monoclinic Rb₂LaCeSe₄ (P2/m) was studied in r2SCAN+rVV10, where its nearest neighbours (Ce–Se) equals 3.00 Å, its nearest neighbours (La–Se) equals 3.02 Å and its nearest neighbours (Rb–Se) equals 3.45 Å.
BaSrGaGeN (P21/m) was studied in r2SCAN+rVV10, where its gap slope with pressure equals -2.5 meV/GPa, its calculated gap slope with log volume equals 0.12 eV, its calculated least direct gap slope with log volume equals 0.75 eV and its hydrostatic bulk modulus equals 48.3 GPa.